Crystal	Symmetry	Functional	Result
Mg2AgGe2	P4/mbm	DFT (r2SCAN)	worst-axis ρ0λ 21.3 ×10⁻¹⁶ Ω m²
Mg3RhPd2In3	P-62m	DFT (r2SCAN)	worst-axis ρ0λ 15.2 ×10⁻¹⁶ Ω m²
BaTiPt	P4/nmm	DFT (r2SCAN)	worst-axis ρ0λ 23.3 ×10⁻¹⁶ Ω m²
YScNi2Ga2	P-3m1	DFT (r2SCAN)	worst-axis ρ0λ 13.3 ×10⁻¹⁶ Ω m²
La12Co5Sb	Immm	DFT (r2SCAN)	worst-axis ρ0λ 46.6 ×10⁻¹⁶ Ω m²
Sr3PtAu2	Cmmm	DFT (r2SCAN)	worst-axis ρ0λ 15.4 ×10⁻¹⁶ Ω m²
ScZrGa3	Cmcm	DFT (r2SCAN)	worst-axis ρ0λ 30.5 ×10⁻¹⁶ Ω m²
Sr3Ca2Ir	C2/c	r2SCAN+rVV10	worst-axis ρ0λ 45.4 ×10⁻¹⁶ Ω m²; current spin polarization -4 %
Ca2Rh5SiB2	P4/mbm	DFT (r2SCAN)	worst-axis ρ0λ 32.8 ×10⁻¹⁶ Ω m²
VNi6Zn5	Cmmm	DFT (r2SCAN)	worst-axis ρ0λ 29.4 ×10⁻¹⁶ Ω m²
HfNbCr	Imma	DFT (r2SCAN)	worst-axis ρ0λ 26.6 ×10⁻¹⁶ Ω m²
Sr2MgZn	P4/mmm	DFT (r2SCAN)	worst-axis ρ0λ 16.4 ×10⁻¹⁶ Ω m²
Ca3Ru	Cmcm	r2SCAN+rVV10	worst-axis ρ0λ 33.1 ×10⁻¹⁶ Ω m²
Ta2PtTe6	C2/m	r2SCAN+rVV10	worst-axis ρ0λ 476 ×10⁻¹⁶ Ω m²
RuSn6Bi2	P-62m	r2SCAN+rVV10	worst-axis ρ0λ 24.5 ×10⁻¹⁶ Ω m²
Ca2Rh5InGa2	P4/mbm	DFT (r2SCAN)	worst-axis ρ0λ 28.5 ×10⁻¹⁶ Ω m²
Ca5Ir19Si12	P-62m	DFT (r2SCAN)	worst-axis ρ0λ 49.0 ×10⁻¹⁶ Ω m²
LaRu3Si7	R-3c	DFT (r2SCAN)	worst-axis ρ0λ 45.1 ×10⁻¹⁶ Ω m²
CaLa2In3Te6	C2/m	r2SCAN+rVV10	worst-axis ρ0λ 66.4 ×10⁻¹⁶ Ω m²
Mg6Ga5Ge	Cmmm	DFT (r2SCAN)	worst-axis ρ0λ 9.53 ×10⁻¹⁶ Ω m²
La2FeNiSi4	Amm2	DFT (r2SCAN)	worst-axis ρ0λ 32.2 ×10⁻¹⁶ Ω m²
SrMgAuGe2	I-4m2	DFT (r2SCAN)	worst-axis ρ0λ 21.7 ×10⁻¹⁶ Ω m²
Zn2Ga2Al3	P-1	DFT (r2SCAN)	worst-axis ρ0λ 9.22 ×10⁻¹⁶ Ω m²
Ir2PtZn8	Cmmm	DFT (r2SCAN)	worst-axis ρ0λ 20.5 ×10⁻¹⁶ Ω m²